Calculated properties

monoclinic SnPtO4 in #10 by SevenNet-l3i5 (machine-learned potential) (remark: doubtful) → unit cell volume (6 atoms) 72.17 Å³
TlYS2 in R-3m by SevenNet-0 (machine-learned potential) → unit cell volume (hexagonal axes, Z = 3) 320.9 Å³
orthorhombic Nb2CSi in #25 by HSE12+SOC → unit cell volume (Z = 1) 56.92 Å³
monoclinic Ti(TeO3)2 in #4 by r2SCAN → unit cell volume 263.5 Å³, number of formula units Z 2, volume per atom 14.64 Å³
Ca2Mg2As2O in C2/m by r2SCAN → unit cell volume (14 atoms) 281.3 Å³
TiTaW2 in Pmmm by r2SCAN+SOC → unit cell volume 65.56 Å³, number of formula units Z 1
tetragonal bismuth oxyselenide (Bi2O2Se) in #139 by PBE → unit cell volume 190.8 Å³, number of atoms in the cell 10
tetragonal Ir2RhCu in #99 by r2SCAN → unit cell volume 53.92 Å³, number of formula units Z 1, volume per atom 13.48 Å³
orthorhombic VSnSb in #70 by r2SCAN → unit cell volume (48 atoms) 977.3 Å³, volume per atom 20.36 Å³
tetragonal tantalum digermanide (TaGe2) in #129 by r2SCAN → unit cell volume (6 atoms) 101.4 Å³
tetragonal NaZn2AlTe4 in #121 by rev-vdW-DF2 → unit cell volume 512.3 Å³, number of atoms in the cell 16
orthorhombic SrPb2Hf3O9 in #65 by MACE-MPA-0 (machine-learned potential) → unit cell volume 429.4 Å³, number of atoms in the cell 30, volume per atom 14.31 Å³
AgAuBr4 in Ibam by r2SCAN+rVV10 → unit cell volume (24 atoms) 712.8 Å³
tetragonal CoAg3Zn4 in #123 by r2SCAN → unit cell volume (8 atoms) 115.8 Å³
tetragonal EuZn2Ge2 in #139 by r2SCAN → unit cell volume (10 atoms) 195.3 Å³
cubic TiNi3H4 in #221 by r2SCAN → unit cell volume 54.96 Å³, number of formula units Z 1